First-principles data

At the DFT (r2SCAN) level, ordered NiRhAs0.5P0.5 [No. 99] shows a reflectance (450 nm) of 48 %, a reflectance (550 nm) of 52 %, a reflectance (633 nm) of 54 % and a reflectance (650 nm) of 53 %.
At the DFT (r2SCAN) level, YPdPt2Ga2 [P-3m1] shows a reflectance (450 nm) of 48 %, a reflectance (550 nm) of 57 %, a reflectance (633 nm) of 62 % and a reflectance (650 nm) of 62 %.
According to DFT (r2SCAN), BaMg3Rh [No. 221] has a reflectance (450 nm) of 44 %, a reflectance (550 nm) of 45 %, a reflectance (633 nm) of 39 % and a reflectance (650 nm) of 39 %.
At the DFT (r2SCAN) level, Mg4Rh5Ge [No. 123] shows a reflectance (450 nm) of 47 %, a reflectance (550 nm) of 55 %, a reflectance (633 nm) of 56 % and a reflectance (650 nm) of 56 %.
According to DFT (r2SCAN), RhIr7 [No. 225] has a reflectance (450 nm) of 76 %, a reflectance (550 nm) of 74 %, a reflectance (633 nm) of 75 % and a reflectance (650 nm) of 75 %.
According to DFT (r2SCAN), CaLaNi4 [No. 216] has a reflectance (450 nm) of 53 %, a reflectance (550 nm) of 51 %, a reflectance (633 nm) of 56 % and a reflectance (650 nm) of 57 %.
At the DFT (r2SCAN) level, telluropalladinite (Pd9Te4) shows a reflectance (450 nm) of 47 %, a reflectance (550 nm) of 53 %, a reflectance (633 nm) of 58 % and a reflectance (650 nm) of 59 %.
According to DFT (r2SCAN), CaLaGa [No. 63] has a reflectance (450 nm) of 54 %, a reflectance (550 nm) of 50 %, a reflectance (633 nm) of 52 % and a reflectance (650 nm) of 52 %.
At the DFT (r2SCAN) level, LaPd2GaSi [No. 129] shows a reflectance (450 nm) of 45 %, a reflectance (550 nm) of 54 %, a reflectance (633 nm) of 56 % and a reflectance (650 nm) of 56 %.
According to DFT (r2SCAN), Ba2Au4In3Bi [No. 115] has a reflectance (450 nm) of 60 %, a reflectance (550 nm) of 63 %, a reflectance (633 nm) of 66 % and a reflectance (650 nm) of 66 %.
At the DFT (r2SCAN) level, Ba3Ag2Ga4 [C2/m] shows a reflectance (450 nm) of 32 %, a reflectance (550 nm) of 55 %, a reflectance (633 nm) of 58 % and a reflectance (650 nm) of 58 %.
At the DFT (r2SCAN) level, Au4In2Si [P21/m] shows a reflectance (450 nm) of 68 %, a reflectance (550 nm) of 71 %, a reflectance (633 nm) of 73 % and a reflectance (650 nm) of 73 %.
According to DFT (r2SCAN), SrRhCuIn [No. 160] has a reflectance (450 nm) of 47 %, a reflectance (550 nm) of 51 %, a reflectance (633 nm) of 54 % and a reflectance (650 nm) of 55 %.
At the r2SCAN+rVV10 level, Ba2AgTe [No. 63] shows a reflectance (450 nm) of 23 %, a reflectance (550 nm) of 17 %, a reflectance (633 nm) of 29 % and a reflectance (650 nm) of 30 %.
According to DFT (r2SCAN), WMoB [No. 69] has a reflectance (450 nm) of 53 %, a reflectance (550 nm) of 53 %, a reflectance (633 nm) of 52 % and a reflectance (650 nm) of 52 %.
According to DFT (r2SCAN), TbP [Fm-3m] has a reflectance (450 nm) of 33 %, a reflectance (550 nm) of 34 %, a reflectance (633 nm) of 36 % and a reflectance (650 nm) of 36 %.
At the DFT (r2SCAN) level, La2Pt3ZnP4 [No. 115] shows a reflectance (450 nm) of 44 %, a reflectance (550 nm) of 43 %, a reflectance (633 nm) of 44 % and a reflectance (650 nm) of 45 %.
According to DFT (r2SCAN), Ba2Pt6BAs [No. 166] has a reflectance (450 nm) of 48 %, a reflectance (550 nm) of 55 %, a reflectance (633 nm) of 55 % and a reflectance (650 nm) of 55 %.
According to DFT (r2SCAN), YNiAl4 [No. 63] has a reflectance (450 nm) of 58 %, a reflectance (550 nm) of 57 %, a reflectance (633 nm) of 56 % and a reflectance (650 nm) of 57 %.
According to DFT (r2SCAN), FeRhPdCu [No. 216] has a reflectance (450 nm) of 63 %, a reflectance (550 nm) of 67 %, a reflectance (633 nm) of 65 % and a reflectance (650 nm) of 64 %.
According to DFT (r2SCAN), HfPd7Ga2 [No. 139] has a reflectance (450 nm) of 59 %, a reflectance (550 nm) of 60 %, a reflectance (633 nm) of 59 % and a reflectance (650 nm) of 59 %.
At the DFT (r2SCAN) level, Ba2AgGa4Al3 [No. 115] shows a reflectance (450 nm) of 57 %, a reflectance (550 nm) of 58 %, a reflectance (633 nm) of 54 % and a reflectance (650 nm) of 54 %.
At the DFT (r2SCAN) level, BaSrAg3 [Cmcm] shows a reflectance (450 nm) of 56 %, a reflectance (550 nm) of 58 %, a reflectance (633 nm) of 60 % and a reflectance (650 nm) of 60 %.
According to DFT (r2SCAN), La2PdPt [P21/m] has a reflectance (450 nm) of 43 %, a reflectance (550 nm) of 44 %, a reflectance (633 nm) of 48 % and a reflectance (650 nm) of 49 %.